| Compound | Space group | Case | Method | Remark | Result |
|---|---|---|---|---|---|
| TaNiZn | Pmma, #51 | - | DFT-r2SCAN | - | interband ε2 (0.5 eV) 46; interband ε2 (0.75 eV) 41; interband ε2 (1 eV) 41; interband ε2 (1.25 eV) 31; interband ε2 (1.5 eV) 29; interband ε2 (2 eV) 25 |
| TiVPd2Si2 | P21/m, #11 | - | DFT-r2SCAN | - | density 7.05 g/cm³; energy above competing phases 42 meV/atom; cohesive energy 5.20 eV/atom; states at Fermi level 0.33 per eV per atom |
| Na3Sc(PO4)2 | C2/m, #12 | - | DFT-r2SCAN | - | energy above hull 0.0 meV/atom; cohesive energy 5.37 eV/atom; density 3.06 g/cm³ |
| As2SSe2 | R-3m, #166 | sheet, 2-layer slab | HSE06+D3 | - | cleavage energy 0.26 J/m2 |
| Pb2Al2O5 | Immm, #71 | - | DFT-PBEsol | - | calculated band gap 1.82 eV |
| Sb2Te2S | R-3m, #166 | vacancy on the Te sublattice, in the growth limit that most favours this defect | r2SCAN+rVV10 with HSE06 band edges | further charges may be stable | formation energy with Fermi level at valence band top (charge +2) 0.78 eV; formation energy with Fermi level at valence band top (charge 0) 1.37 eV |
| TaWAl2 | Pm | - | HSE03 | - | calculated band gap 0.00 eV |
| C8H14F2O5 | P-1, #2 | - | r2SCAN+rVV10 | - | hole mass (at 12° from [1−10]) 9.6 m_e; hole mass (at 3° from [10−1]) 16 m_e |
| orthorhombic Sb2Se3 | Pnma | Sn on Sb's site, site 4c at 0.36 0.25 0.96, in the growth that favours it most | r2SCAN+rVV10 with HSE06 band edges | further charges may be stable | formation energy with Fermi level at valence band top (charge +1) 0.04 eV; formation energy with Fermi level at valence band top (charge 0) 0.56 eV; formation energy with Fermi level at valence band top (charge -1) 0.95 eV |
| HfZrPd2 | Amm2, #38 | - | DFT-r2SCAN | - | reflectance (450 nm) 45 %; reflectance (550 nm) 51 %; reflectance (633 nm) 56 %; reflectance (650 nm) 56 % |
| C28H38Cl2Cu2N2P2PtS2 | P-1, #2 | - | r2SCAN+rVV10 | - | elastic constant (C11) 18.0 GPa; elastic constant (C12) 9.5 GPa; elastic constant (C13) 6.4 GPa; elastic constant (C22) 21.7 GPa; elastic constant (C23) 10.1 GPa; elastic constant (C33) 17.1 GPa |
| Ta2NbIn | P4/mmm, #123 | lattice parameters set to Zr2NbIn values | DFT-PBEsol | - | density of states within about 0.2 eV of the Fermi level 0.568 states/eV per atom; Drude plasma energy (mean over directions) 3.534 eV; Drude plasma energy (in the basal plane) 3.962 eV; resistivity times mean free path, ρλ (mean over directions) 17.12 10⁻¹⁶ Ω m²; resistivity times mean free path, ρλ (in the basal plane) 13.71 10⁻¹⁶ Ω m² |